[r2SCAN+SOC] V2RhPd2 in I4/mmm, (110) surface, 5.7 Å film (remark: doubtful: it includes the strain energy of another functional's geometry): E_surf = 2.4 J/m^2